Computed values

Compound  Functional  Shortest distance across [Å]  Interface dipole [eV]
I4/mcm Fe2B(001) on Fd-3m C(100)  r2SCAN+rVV10  1.59  0.205
film of Ta₂Si(112) on SnSe₂(0001)  r2SCAN+rVV10  2.45  -1.46
film of VNi₃(101) on AgScO₂(0001)  r2SCAN+rVV10  1.88  2.31
film of WB₂(0001) on CaSnF₆(011̄2)  r2SCAN+rVV10  2.10  0.48